Computed values

* HfZrNi4B4 (No. 123), no spin: DFT-r2SCAN modulus of rigidity (G) 156 GPa, elastic modulus (E) 387 GPa
* Nb5Ga2Ge (No. 140): DFT-r2SCAN volume-specific absorption cross-section σ_abs/V of a small sphere in H₂O (400–700 nm) 12 μm²/μm³, volume-specific absorption cross-section σ_abs/V of a small sphere in H₂O (700–1350 nm) 4.5 μm²/μm³
* Ba2RhAg2 (No. 12): DFT-r2SCAN avg. Bader vol. (Ba) 29.9 Å^3, avg. Bader vol. (Rh) 26.2 Å^3, avg. Bader vol. (Ag) 30.1 Å^3
* Sc2TeO6 (No. 136), Te vacancy defect, in the growth that favours it most: r2SCAN with HSE06 band edges energy of formation for net charge -3 with the electron chemical potential at the VBM 16.39 eV, energy of formation for net charge -4 with the electron chemical potential at the VBM 18.54 eV, energy of formation for net charge -6 with the electron chemical potential at the VBM 24.92 eV
* YbBe8As2P4 (No. 71): DFT-r2SCAN atomic volume 14.4 Å^3/atom
* HgMnTeO6 (Pna21): DFT-r2SCAN E_form -1.18 eV atom⁻¹
* Sc4CN (No. 12), (0 1 0) facet, 4.9 Å film: DFT-PBEsol surface energy per unit area 2.02 J m-2
* Zr8Ga2BC (No. 89): DFT-r2SCAN E_form -0.41 eV atom⁻¹
* SnGe7As8Se8 (No. 3): DD-r2SCANH calculated bandgap energy 2.27 eV
* Cu2Se (No. 29): r2SCAN+rVV10 calculated density 7.01 g/cc, signed distance to the hull of all other phases (positive above) 28 meV atom⁻¹, cohesive energy 3.78 eV atom⁻¹; vs experiment: Cu2Se (phase not stated): cohesive energy 3.34 eV per atom (heats of formation); Cu2Se (α, Fm-3m): density 7.1 g/cm³
* PtCuIn (No. 129): DFT-r2SCAN avg. Bader vol. (Pt) 21.8 Å^3, avg. Bader vol. (Cu) 11.9 Å^3, avg. Bader vol. (In) 16.5 Å^3
* amorphous Zn42Sn27Ge18Al13 oxide: r2SCAN+rVV10 (remark: a learned potential made the glass) Cahill-Watson-Pohl minimum thermal conductivity at T = 300 K 1.0 W/mK, high-temperature k_min from the Cahill model 1.1 W/mK, v_L 5.34 km/s, v_T 2.74 km/s
* CdZnP4 (No. 7): HSEsol optical dielectric constant 8.37, lowest Γ-point optical vibrational wavenumber 70 cm-1, highest phonon frequency at Γ with the non-analytical term correction 490 cm-1
* amorphous Sb49Te32S19: r2SCAN+rVV10 (remark: a learned potential made the glass; this method failed its lab check; its conductivities tend to be low) κ_AF(100 K) 0.149 W/mK, κ_AF(150 K) 0.157 W/mK, κ_AF(200 K) 0.160 W/mK, κ_AF(250 K) 0.161 W/mK, κ_AF(400 K) 0.163 W/mK, κ_AF(500 K) 0.163 W/mK
* NbAs2(001) [C2/m] on top of ZnO(10-10) [P6_3mc]: r2SCAN+rVV10 (remark: this method failed a lab check: work of separation) work of separation per unit area 1.89 J m-2
* BaAs3 (No. 12), (1 1 0) facet, top layer half a plane of As, then Ba: r2SCAN+rVV10 work function φ 2.99 eV
* amorphous Al60Ta40 oxide: r2SCAN+rVV10 (remark: a learned potential made the glass) mass density (ρ) 5.40 g/cc
* CoIr2Zn (No. 160): DFT-r2SCAN (ρλ)_max (worst transport axis) 15.9 ×10⁻¹⁶ Ω m², transport spin polarisation 23 %
* Zr4CN (No. 74), (0 1 1) facet, top layer 4 Zr, then C2N: DFT-r2SCAN work function φ 3.90 eV
* Sc2CoNi (No. 123): DFT-r2SCAN compression modulus 107 GPa
* cinnabar-type HgTe: r2SCAN+rVV10 shifted to the HSE06 gap calculated onset–gap separation (E_onset − E_gap) 0.25 eV, direct absorption onset at α = 10 μm⁻¹ 2.12 eV, 589 nm absorption coefficient due to k-conserving transitions 8.4 per μm, η_max of an ideal 0.5 μm thick solar cell (direct transitions only) 23.2 %
* Y3FeO6 (No. 36): r2SCAN+U effective density of states in the valence band at 300 K 3e+20 cm⁻³, splitting between the top valence band and the next same-spin band 0.00 eV, absolute energy difference between the majority- and minority-spin VBMs 0.21 eV
* Sr3In2Cl8 (No. 12): DFT-HSE06 calculated direct band gap 4.53 eV, calculated E_gap with SO coupling 4.36 eV
* CsRb3Pt2Bi4 (No. 38): DFT-r2SCAN E_form -0.47 eV atom⁻¹
* Eu4Mg3H14 (No. 189): DFT-r2SCAN compression modulus 46 GPa
* LaIr2In7 (I4/mmm): DFT-r2SCAN ⟨q_Bader⟩(La) 1.26 e, ⟨q_Bader⟩(Ir) -1.36 e, ⟨q_Bader⟩(In) 0.21 e
* olivine-type LiMgAsO4: DFT-r2SCAN root-mean-square displacement of lithium atoms along a at 298 K 0.173 angstrom, u_rms(Li) along b at 298 K 0.131 angstrom, √⟨u_c²⟩ of Li at 298 K 0.114 angstrom, root-mean-square displacement of magnesium atoms along a at 298 K 0.074 angstrom, u_rms(Mg) along b at 298 K 0.078 angstrom, √⟨u_c²⟩ of Mg at 298 K 0.079 angstrom
* MgSc2HfO6 (No. 148): PET-OMAD-S+D3(BJ) (machine-learned potential) minimum optical phonon frequency ω_min at the Γ point (imaginary modes negative) 129.2 cm-1, average κ_L at 300 K 8.628 W/mK, lattice thermal conductivity perpendicular to the c axis at 300 K 10.16 W/mK, c-axis component of the lattice thermal conductivity tensor at 300 K 5.563 W/mK, directionally averaged lattice thermal conductivity at 300 K without isotope scattering 8.670 W/mK
* GaAl7O12 (R-3): DFT-r2SCAN specific isochoric heat capacity c_v at T = 298 K 0.712 kJ/(kg K)
* CsRbCdSnTe4 (No. 43): Slack's formula on r2SCAN+rVV10's elastic constants lattice thermal conductivity estimated with the Slack equation at 300 K 0.2 W/mK
* MnSnO3 (No. 15): r2SCAN+U E_form -1.91 eV atom⁻¹
* V5WMo6 (Immm): DFT-r2SCAN V 3d partial density of states at the Fermi level per eV per V atom 0.50, W 5d partial density of states at the Fermi level per eV per W atom 0.26, Mo 4d partial density of states at the Fermi level per eV per Mo atom 0.38